Simulation summary

r2SCAN meta-GGA gives the (001) surface of BaAu3Ge (space group P4/nmm) (ending in half a plane of Ba over Au) a WF of 2.52 eV.
HSE06 hybrid DFT predicts that monoclinic GdDyBr$_6$ (space group C2) (remark: 4f levels left out) has a calculated energy gap of 4.65 eV.
r2SCAN meta-GGA predicts that monoclinic AgZn (space group Cm) has a real part of the relative permittivity at 633 nm of -16 and an imaginary permittivity ε″ at 633 nm of 15.
HSE06 + spin-orbit coupling gives electrons in Rb3VO(CO3)(O2)2 (space group Cm) (remark: The electrons are so heavy that they may hop rather than move in bands, which the calculation assumes) a Seebeck coefficient at 900 K and a carrier concentration of 1e+18 cm⁻³ of -776 uV/K, a Seebeck coefficient at 900 K and a carrier concentration of 1e+19 cm⁻³ of -578 uV/K, a Seebeck coefficient at 900 K and a carrier concentration of 1e+20 cm⁻³ of -379 uV/K and a Seebeck coefficient at 900 K and a carrier concentration of 1e+21 cm⁻³ of -175 uV/K.
r2SCAN+rVV10 predicts that W3MoS8 (space group P-6m2) has a nearest-neighbour Mo–S distance of 2.40 Å and a nearest-neighbour W–S distance of 2.41 Å.
HSE06 hybrid DFT gives trigonal Se (space group P3$_2$21) a calculated minimum direct energy gap of 1.97 eV, a calculated E$_g$^SOC of 1.79 eV and a calculated E$_g$^dir (with SOC) of 1.93 eV. In the lab, Se (hexagonal tellurium structure) shows a band gap of 1.8 eV (298 K). In the lab, Se (β, P21/c) shows a band gap of 1.74 eV.
r2SCAN meta-GGA gives Sn3Cd4SeTe6 (space group C2/m) (on the lattice of Sn3Ge4SeTe6) a mean density of states in a window of roughly ±0.4 eV centred on E$_F$ of 0.169 states/eV per atom.
r2SCAN meta-GGA gives Fe2Pt3Ag (space group P4/mmm) an average interband ε₂ between 800 and 2500 nm of 26.
r2SCAN meta-GGA gives triclinic RhPd$_3$Pt$_8$ (space group P1) a magnetic moment of 0.41 Bohr magnetons per atom.
r2SCAN and r2SCAN+rVV10 gives monoclinic Cd$_2$Zn$_2$TeSe$_3$ (space group C2) a largest linear electro-optic coefficient of 4.07 pm/V, a maximum n³r of 73.7 pm/V and a largest n³r divided by the dielectric constant along the field of 7.30 pm/V.
r2SCAN + spin-orbit coupling gives CB electrons in monoclinic NaMg(SO$_4$)F·2H$_2$O (space group P2$_1$/m) a Seebeck coefficient at 300 K and a carrier concentration of 1e+18 cm⁻³ of -410 uV/K, a Seebeck coefficient at 300 K and a carrier concentration of 1e+19 cm⁻³ of -219 uV/K and a Seebeck coefficient at 300 K and a carrier concentration of 1e+20 cm⁻³ of -72 uV/K.
HSE06 hybrid DFT gives cubic ZrV$_4$W (space group F$\bar{4}$3m) (remark: without LO-TO splitting) an ω$_{max}$(Γ) of 316 cm⁻¹.